First-principles data

formula & space group & method & result \\
\hline
As1 Br1 Ca1 Mg1 & #166 & r2SCAN+rVV10 shifted to the HSE06 gap & refractive index at long wavelengths 2.32; electronic permittivity 5.37; refractive index at 589 nm 2.48; birefringence at long wavelengths 0.031; birefringence at 589 nm 0.054; Abbe number 11 \\
Cl2 F4 Rb2 Zr1 & #12 & hybrid DFT (HSE06) & lowest optical phonon at the zone centre (negative if imaginary) 35.57 cm⁻¹ \\
Ba1 S3 Sc2 & #164 & DFT (r2SCAN) & states at the Fermi level per eV per atom of its element (Ba 5d) 0.62; states at the Fermi level per eV per atom of its element (Sc 3d) 0.85; states at the Fermi level per eV per atom of its element (S 3p) 0.054 \\
Eu2Os2Si2B & C2/m & DFT (r2SCAN) & magnetic moment 0.00 μB/atom \\